formula	symmetry	theory	result
Y2Co2Sn2C	C2/m	r²SCAN	unit cell volume (14 atoms) 260.5 Å³
rock-salt ZrN	Fm-3m	GGA-PBEsol	unit cell volume 94.27 Å³; number of formula units Z 4